When Al$_{2}$Mn$_{8}$Si$_{2}$V$_{3}$W [P4/mmm, #123] is calculated with r²SCAN, the volume of the conventional unit cell is 217.9 Å³ and the number of atoms in the cell is 16.
When HfLa$_{4}$O$_{12}$Ti$_{2}$ [R$\bar{3}$, #148] is calculated with r²SCAN, the unit cell volume (hexagonal axes) is 728.2 Å³ and the number of atoms in the cell is 57.
We ran PET-OMat-S (machine-learned potential) on GeN$_{4}$SnZn$_{2}$ [Pc, #7] and found that its volume of the unit cell is 205.3 Å³ and its number of atoms in the cell is 16.
We ran r²SCAN on Pt$_{4}$W [I4/m, #87] and found that its cell volume is 152.2 Å³ and its number of formula units Z is 2.
When O$_{2}$Sn [P4$_{2}$/nmc, #137] is calculated with PBEsol, the unit cell volume is 68.39 Å³ and the number of atoms in the cell is 6.
When Ga3AlNSb3 [Pm] is calculated with PBEsol, the unit cell volume (Z = 1) is 183.4 Å³ and the volume per atom is 22.92 Å³.
When AlBaN$_{3}$Si [P2$_{1}$, #4] is calculated with PBEsol, the unit cell volume (12 atoms) is 151.7 Å³.
We ran Stillinger-Weber (force field) on Cd$_{3}$Se$_{2}$Te$_{3}$Zn$_{2}$ [Imm2, #44] and found that its unit-cell volume (20 atoms) is 581.8 Å³.
When Tl2MgSiTe4 [I-42m] is calculated with PBEsol, the unit-cell volume (16 atoms) is 481.8 Å³.
We ran r²SCAN on KAg3Bi2O6 [C2] and found that its unit cell volume (Z = 2) is 429.1 Å³.
When O$_{2}$S [C2/c, #15] is calculated with HSE06+D3(BJ) (remark: doubtful: it relaxed to a cell whose proportions differ from the given one's by over 8%), the unit cell volume (Z = 4) is 164.1 Å³.
When C$_{14}$H$_{12}$Cl$_{2}$N$_{2}$ [P2$_{1}$/c, #14] is calculated with r2SCAN+rVV10, the volume of the conventional unit cell (Z = 2) is 600.0 Å³.